First-principles data

triclinic C2Cl16Si6 (space group P-1, no. 2), at a pressure of 3 GPa / r2SCAN+D3(BJ) (remark: doubtful) / m_h* (harmonic average over directions): 2.628 m_0
orthorhombic Nb5Ir (space group Cmmm, no. 65) / r2SCAN / real part of the dielectric function at 633 nm: -15 / imaginary permittivity ε″ at 633 nm: 33
RbLi2(BH4)3 (space group P6222) / r2SCAN (remark: has imaginary modes) / most negative phonon frequency: -277 cm^-1 / ω_max: 2481 cm^-1 / highest LO phonon frequency at Γ: 2481 cm^-1
La2AmO5 (space group C2/c) / r2SCAN / conduction-band effective mass along c: 4.3 m_0
cubic SnTe3O8 (space group Ia-3, no. 206) / r2SCAN / NN Te–O separation: 1.88 Å / NN Sn–O separation: 2.05 Å
crawfordite (Na3Sr(CO3)(PO4)) / r2SCAN / C44: 21.4 GPa / C55: 24.6 GPa / C66: 10.6 GPa / C15: -5.4 GPa / C25: 3.6 GPa / C35: -2.8 GPa
tetragonal FeCoRhPt (space group I-4m2, no. 119) / r2SCAN / electric field gradient V_zz at Fe: -1.32 ×10²¹ V/m² / quadrupole asymmetry parameter for iron: 0.00 / electric field gradient V_zz at Co: 4.77 ×10²¹ V/m² / quadrupole asymmetry parameter for cobalt: 0.00 / magnitude of e²qQ/h at the Co site: 48.5 MHz / highest Co NQR frequency: 10.4 MHz
CaPb2SnTe4 (space group P2/m), -1.2% uniaxial strain along [001] / PET-OMat-S (machine-learned potential) / lowest zone-center optical phonon frequency (negative if imaginary): 12.75 cm^-1
tetragonal AgBi4F13 (space group I-4, no. 82), vacancy on the F sublattice (V_{F}), at (x, y, z) = (0.07, 0.36, 0.89), Wyckoff 8g / HSE06 (remark: further charges may be stable) / charge-state transition level (-/+) referenced to the VBM: 3.80 eV / charge-state transition level (-/+) under the CBM: 1.86 eV
rhombohedral BaPtZnIn (space group R3m, no. 160), [0001] axis strained uniaxially by -0.75% / HSE12s+SOC / average DOS within approximately ±0.2 eV of the Fermi level: 0.460 states/eV per atom / ⟨v_F⟩: 5.261 10⁵ m/s
orthorhombic Sc4O4SeS2 (102) (space group Amm2, no. 38) / r2SCAN (remark: may be polar) / surface energy per unit area: 0.95 J/m2
rhombohedral Zn2TiWO6 (space group R3, no. 146) / r2SCAN+U / electric field gradient V_zz at Ti: -0.41 ×10²¹ V/m² / quadrupole asymmetry parameter for titanium: 0.00 / magnitude of e²qQ/h at the Ti site: 2.46 MHz / highest Ti NQR frequency: 0.527 MHz / electric field gradient V_zz at W: 32.2 ×10²¹ V/m² / quadrupole asymmetry parameter for tungsten: 0.00